Calculated properties

When SbAlB$_2$P$_4$ (space group #6) is calculated with GAM, the cell volume V is 129.8 Å³ and the number of atoms in the cell is 8.

We ran r2SCAN meta-GGA on CaZn$_4$ (space group #139) and found that its cell volume V is 184.9 Å³ and its number of atoms in the cell is 10.

When Ti$_3$Mo$_3$B$_4$ (space group #38) is calculated with r2SCAN meta-GGA, the cell volume V (Z = 2) is 227.2 Å³.

We ran GGA-PBE on Hg$_4$SSe$_2$Te (space group #6) and found that its cell volume V is 250.6 Å³ and its number of formula units Z is 1.

When CrB-type VB (space group #63) is calculated with optB88-vdW, the cell volume V is 72.93 Å³ and the number of formula units Z is 4.

We ran r2SCAN+rVV10 on CaOs$_2$Al$_2$B (space group #123) and found that its cell volume V is 97.14 Å³ and its number of formula units Z is 1.

We ran PET-OMat-S (machine-learned potential) on Zr$_3$Pt$_2$NiGa$_3$ (space group #189) and found that its cell volume V (Z = 1) is 154.9 Å³.

When PdNiSi$_2$ (space group #31) is calculated with GGA-PBEsol, the cell volume V is 106.0 Å³ and the number of formula units Z is 2.